Q: What does r²SCAN+rVV10 give for cesium tin arsenide (Cs2SnAs2) (space group No. 72)?
A: The me* is 1.00 m_e.

Task: estimate the HSE06+BSE result for LiLuC2O6 (space group No. 148) (+1.6% uniaxial strain along [0001]) (remark: doubtful).
Answer: ground-state direct-exciton binding energy 2.603 eV, EX (lowest bright state) 5.378 eV and BSE refractive index at 589 nm 1.813

Task: estimate the r²SCAN+rVV10 result for P-4m2 InGaSb2(100) [zincblende (110)] on Cmce Ba5Sb4(201).
Answer: work of interfacial separation 0.919 J/m2, smallest cross-interface atomic separation 2.93 angstrom and interface dipole barrier 1.58 eV

Q: What does r²SCAN+rVV10 with HSE06 band edges give for S on Se's site in BaAsSe3 (space group P21/c) (site 4e at 0.13 0.19 0.95, in the growth that favours it most) (remark: further charges may be stable)?
A: The defect formation energy with EF halfway between the VBM and CBM is 0.00 eV.

Task: estimate the DFT-r2SCAN result for Si(001)/SiO2 interface with interstitial Cu, graded model (0.84×10¹⁴ per cm²) (remark: includes band bending; an idealized interface; this method failed its lab check).
Answer: ΔV_dopant (electron energy, SiO2 − Si) -0.23 eV

Task: estimate the DFT-r2SCAN result for the Zr_Hf-V_O complex in monoclinic hafnia.
Answer: charge-state transition level (+2/+1) referenced to the VBM 2.78 eV, charge-state transition level (+1/0) referenced to the VBM 3.30 eV, charge-state transition level (0/-1) referenced to the VBM 4.31 eV and charge-state transition level (-1/-2) referenced to the VBM 4.73 eV

Q: What does r²SCAN+rVV10 with HSE06 band edges give for the point defect Ni_In in Ba4In2Te2Se5 (space group No. 127) (in the growth that favours it most)?
A: The formation energy E_f of the defect with charge +3 for a Fermi level at the top of the valence band is 1.50 eV, the formation energy E_f of the defect with charge +2 for a Fermi level at the top of the valence band is 1.30 eV, the formation energy E_f of the defect with charge +1 for a Fermi level at the top of the valence band is 0.94 eV, the formation energy E_f of the defect with charge 0 for a Fermi level at the top of the valence band is 1.13 eV, the formation energy E_f of the defect with charge -1 for a Fermi level at the top of the valence band is 1.97 eV and the formation energy E_f of the defect with charge -2 for a Fermi level at the top of the valence band is 4.15 eV.

Q: What does r²SCAN shifted to the HSE06 gap give for lithium zirconium vanadium selenide (Li3ZrV2Se6) (space group No. 12)?
A: The refractive index n for 589 nm light polarised at 14° to the c axis is 2.81, the n(589 nm) at 11° from the b axis is 2.84 and the index of refraction at 10° to the a-axis for a wavelength of 589 nm is 3.35.

Task: estimate the r²SCAN+rVV10 result for FeC4O4 (space group No. 72).
Answer: volume per atom 13.6 Å³/atom

Task: estimate the DFT-r2SCAN result for Sr6(Te2O6)(TeO3)2Br4 (space group No. 12).
Answer: formation energy relative to the convex hull 0.0 meV atom⁻¹, atomisation energy per atom 4.52 eV/atom, density 4.94 g/cm3 and formation energy with SOC -2.232 eV/atom

Q: What does r²SCAN+rVV10 give for lithium lanthanum telluride (LiLaTe2) (space group No. 59)?
A: The volume per atom is 30.9 Å³/atom.

Q: What does r²SCAN+U+rVV10 give for thallium barium iron bromide (TlBaFe2Br8) (space group No. 1)?
A: The total magnetic moment per atom is 0.00 μB/atom.

Task: estimate the r²SCAN+DMFT at 600 K with a fixed double counting, paramagnetic, with an assumed rate for phonons result for YFe6Ga6 intermetallic (space group No. 71).
Answer: ρ(T = 600 K) calculated within DMFT 146 micro-ohm cm and thermoelectric power calculated within DMFT at 600 K -5.2 uV/K

Q: What does r²SCAN+rVV10 give for tantalum niobium selenide (TaNbSe4) (space group No. 187)?
A: The me* is 2.30 m_e.

Task: estimate the HSE06+BSE result for strontium calcium fluoride (SrCaF4) (space group No. 123) (3 + 3 superlattice).
Answer: BSE refractive index at 589 nm 1.572

Q: What does r²SCAN+rVV10 give for Cs3Np3ZrSe8 (space group R-3m)?
A: The magnitude of the Np spin magnetic moment with spin-orbit coupling is 3.57 μB and the total spin moment (SOC included) is 11.63 μB per formula unit.